{"formula": "Zr₃Zn₃Al₂", "sg": "No. 63", "xc": "r²SCAN", "E_hull [meV per atom]": 52, "cohesive energy (E_coh) [eV per atom]": 4.00, "electronic density of states at the Fermi level N(EF) [per eV per atom]": 0.60, "bare electronic specific heat coefficient γ [mJ/(mol K²)]": 11.36, "density [g/cc]": 6.07}
{"formula": "LaMg2In", "sg": "F-43m", "xc": "r²SCAN", "E_hull [meV per atom]": 82, "cohesive energy (E_coh) [eV per atom]": 2.77, "electronic density of states at the Fermi level N(EF) [per eV per atom]": 0.33, "bare electronic specific heat coefficient γ [mJ/(mol K²)]": 3.12, "density [g/cc]": 4.79}